Computed values

Crystal & Symmetry & Case & Functional & Result & observed \\
\hline
Rb$_3$CaMg$_2$F$_9$ & P$\bar{3}$m1, #164 & - & r2SCAN + SOC & VB spin splitting 0.00 meV; linear-in-k valence-band spin-splitting parameter 0.00 eV Å; conduction-band spin splitting 0.00 meV; spin-splitting coefficient α$_{CB}$ 0.00 eV Å & - \\
Bi$_2$OF$_4$ & C2/c, #15 & - & r²SCAN & mean atoms-in-molecules (AIM) basin volume for Bi 17.0 Å³; mean atoms-in-molecules (AIM) basin volume for O 11.7 Å³; mean atoms-in-molecules (AIM) basin volume for F 13.2 Å³ & - \\
dibismuth triselenide & R$\bar{3}$c, #167 & - & r²SCAN & lowest optical phonon frequency at Γ (imaginary shown as negative) 30.80 cm^-1; direction-averaged optical dielectric constant 15.34; polarization-averaged long-wavelength refractive index 3.917 & Bi2Se3 (R-3m): electronic permittivity = 29 (in the basal plane) \\
Cd$_3$InCr$_8$S$_{16}$ & R3m, #160 & - & r²SCAN & indium electric field gradient (V$_{zz}$) 0.45 ×10²¹ V/m²; electric field gradient asymmetry η at the indium nucleus 0.00; size of the In NMR quadrupolar coupling C$_Q$ 8.31 MHz; frequency of the uppermost In NQR line 1.39 MHz & - \\
Pd in Pt at 550 K & - & - & r²SCAN & ΔG$_{seg}$ at grain boundaries -0.021 eV; lowest site segregation energy ΔE$_{seg}$ -0.053 eV; change in crystal volume due to one solute atom -0.528 Å³ & - \\
Sr4GeSn & R-3m & - & r²SCAN & enthalpy of formation -0.7 eV per atom & - \\
tungstia & Amm2, #38 & - & HSE & calculated E$_{gap}$ 2.8 eV & WO3 (monoclinic): band gap = 2.6 eV (approximate value) \\
anhydrous magnesium chloride & - & 2D form, +1% biaxial strain in its plane & LDA & electron effective mass 0.38 m0 & - \\
Zr$_6$NbBi$_2$ & P$\bar{6}$2m, #189 & - & r²SCAN & imaginary part of the interband dielectric function at 3 eV 16; imaginary part of the interband dielectric function at 5 eV 12 & - \\
monoclinic ZrO2 & P21/c & Ca on Zr's site next to Sr on Zr's site & HSE & E$_b$ (isolated defects minus complex) for Ca$_{Zr}$′′ + Sr$_{Zr}$′′ -> (Ca$_{Zr}$–Sr$_{Zr}$)′′′′ -0.60 eV & - \\
Ir$_2$Pt$_6$BeSi$_3$ & F$\bar{4}$3m, #216 & - & r²SCAN & modulus of rigidity (G) 85 GPa; E 228 GPa & - \\
YAgSSe & P2$_1$, #4 & (001) surface plane, 13.0 Å film & HSE & conduction band minimum below the vacuum level 4.1 eV & - \\